Simulation summary

r2SCAN meta-GGA run on LiOsSi in Pnma finished: net magnetic moment = 0.00 μB per formula unit
r2SCAN meta-GGA run on NiAgCu5 in R3m finished: magnetic moment per formula unit = 0.32 μB
r2SCAN meta-GGA run on Ru5Co2 in R-3m finished: net magnetic moment per f.u. = 4.14 Bohr magnetons
r²SCAN+U run on ScCr(BO3)2 in R-3 (remark: the magnetic order is undecided) finished: magnetic moment = 3.0 μB/formula unit